First-principles data

Q: What does PET-OMAD-S (machine-learned potential) give for Pd4AuIn in C2/m, monoclinic?
A: The cell volume V is 187.5 Å³ and the number of atoms in the cell is 12.

Q: What does SevenNet-l3i5 (machine-learned potential) give for BaAl2TiO6 in R32, rhombohedral?
A: The cell volume V (hexagonal axes) is 331.8 Å³ and the number of formula units Z is 3.

Q: What does PBE give for K2NaFeF6 in Fm-3m, cubic?
A: The cell volume V is 606.0 Å³ and the number of atoms in the cell is 40.

Task: estimate the LDA result for Ti4S2Se5Te in P3m1.
Answer: cell volume V 236.0 Å³ and number of formula units Z 1

Task: estimate the r2SCAN+U result for CsCu3Co4Mn2O12 in C2/m, monoclinic.
Answer: cell volume V (88 atoms) 1068 Å³ and volume per atom 12.14 Å³

Q: What does PBE give for TiFeS2 in P-3m1, trigonal?
A: The cell volume V is 58.11 Å³, the number of atoms in the cell is 4 and the volume per atom is 14.53 Å³.

Q: What does r2SCAN+D3 give for millerite (NiS) in R3m (remark: D3 may have made this false)?
A: The cell volume V (hexagonal axes) is 241.0 Å³ and the number of atoms in the cell is 18.

Q: What does HSE12 give for Sn2CdS2Se in P3m1?
A: The cell volume V is 147.5 Å³ and the number of formula units Z is 1.

Q: What does r2SCAN+rVV10 give for K3TlPu2S6 in C2/m, monoclinic?
A: The cell volume V (24 atoms) is 651.8 Å³ and the volume per atom is 27.16 Å³.

Task: estimate the PET-OMAD-S (machine-learned potential) result for Ba2In2AgAuSe2Te4 in Amm2.
Answer: cell volume V 681.2 Å³, number of formula units Z 2 and volume per atom 28.38 Å³

Q: What does r2SCAN give for Cs2PdH2 in I4/mmm, tetragonal?
A: The cell volume V is 270.1 Å³, the number of formula units Z is 2 and the volume per atom is 27.01 Å³.

Task: estimate the PBE result for Ba3SrO2I4 in Cm.
Answer: cell volume V 732.7 Å³ and number of formula units Z 2

Task: estimate the PET-OMat-S (machine-learned potential) result for RbLiWO4 in P6_3, hexagonal.
Answer: cell volume V (14 atoms) 273.2 Å³ and volume per atom 19.51 Å³

Q: What does r2SCAN give for Al5PAs2Sb2 in R3m, rhombohedral?
A: The cell volume V (hexagonal axes) is 747.0 Å³ and the number of formula units Z is 3.

Task: estimate the r2SCAN+rVV10 result for MnGeO4 in I4_1md, tetragonal.
Answer: cell volume V (Z = 4) 221.5 Å³

Task: estimate the PBEsol result for Ir2Se3 in Pbcn.
Answer: cell volume V 360.4 Å³ and number of formula units Z 4